Simulation summary

triclinic In7 O32 Pd1 S1 V7 (P1) / DFT-PBEsol / unit-cell volume (Z = 1) 645.6 Å³